{"compound": "Heusler Co2TiGe", "method": "r2SCAN meta-GGA", "magnetic moment per formula unit [μB]": 2.0}
{"compound": "Cu2NiCr3Se8", "space_group": "R-3m", "method": "r2SCAN meta-GGA", "magnetic moment per formula unit [μB]": 0.00}
{"compound": "Ba2HgSi", "space_group": "Fm-3m", "method": "r2SCAN meta-GGA", "magnetic moment per formula unit [μB]": 0.00}
{"compound": "dolomite-type SrMg(CO3)2", "method": "r2SCAN meta-GGA", "magnetic moment per formula unit [μB]": 0.00}
{"compound": "LaCl9", "space_group": "P3", "method": "r²SCAN+rVV10", "magnetic moment per formula unit [μB]": 0.00}
{"compound": "Th2Cu7Al3", "space_group": "P2/m", "method": "r2SCAN meta-GGA", "magnetic moment per formula unit [μB]": 0.00}
{"compound": "rutile-type nickel difluoride", "method": "optB86b-vdW", "remark": "in its own antiferromagnetic order", "magnetic moment per formula unit [μB]": 0.00}
{"compound": "MnCoGa", "space_group": "P-3m1", "method": "r2SCAN meta-GGA", "magnetic moment per formula unit [μB]": 0.00}
{"compound": "NbMoTi2O8", "space_group": "C222", "method": "GGA-PBEsol", "remark": "another spin order may be lower", "magnetic moment per formula unit [μB]": 2.54}
{"compound": "Gd16O25", "space_group": "R3", "method": "r2SCAN meta-GGA", "remark": "the magnetic order is undecided", "magnetic moment per formula unit [μB]": 110.00}
{"compound": "LiFeS2O8", "space_group": "C2/m", "method": "SCAN", "remark": "another spin order may be lower", "magnetic moment per formula unit [μB]": 5.00}
{"compound": "CrHf2O5", "space_group": "C2/m", "method": "GGA-PBE", "magnetic moment per formula unit [μB]": 0.00}
{"compound": "MnRu5Al4", "space_group": "P4/mmm", "method": "r2SCAN meta-GGA", "remark": "other calculations of this phase find no net moment", "magnetic moment per formula unit [μB]": 2.07}
{"compound": "Rb2CoO3", "space_group": "Cmcm", "method": "GGA-PBE", "magnetic moment per formula unit [μB]": 0.00}
{"compound": "BaMn2Bi2", "space_group": "I4/mmm", "method": "GGA-PBEsol", "remark": "not the ground state", "magnetic moment per formula unit [μB]": 7.81}
{"compound": "SrNi5As3", "space_group": "Cmcm", "method": "r2SCAN meta-GGA", "magnetic moment per formula unit [μB]": 0.00}
{"compound": "Ti5CrCo6", "space_group": "Cmmm", "method": "r2SCAN meta-GGA", "magnetic moment per formula unit [μB]": 7.77}
{"compound": "CsIr4Al3Sb", "space_group": "P4/nmm", "method": "r²SCAN+rVV10", "magnetic moment per formula unit [μB]": 0.00}
{"compound": "CsFeUO5", "space_group": "P-3m1", "method": "GGA-PBEsol", "magnetic moment per formula unit [μB]": 0.00}
{"compound": "Fe3GaO6", "space_group": "Pna2_1", "method": "r²SCAN+U", "magnetic moment per formula unit [μB]": 5.0}
{"compound": "K2SrHfO4", "space_group": "P2/c", "method": "r2SCAN meta-GGA", "magnetic moment per formula unit [μB]": 0.00}
{"compound": "Co5Pt4", "space_group": "C2/m", "method": "r2SCAN meta-GGA", "magnetic moment per formula unit [μB]": 11.17}
{"compound": "Mn2NiSi", "space_group": "I4/mmm", "method": "DFT-LDA", "remark": "another spin order may be lower", "magnetic moment per formula unit [μB]": 3.01}
{"compound": "Hf2C", "space_group": "R-3m", "method": "r2SCAN meta-GGA", "magnetic moment per formula unit [μB]": 0.00}